1. SrBiO₂I (Cmcm, #63): DFT-r2SCAN r2SCAN gap without the coupling 3.34 eV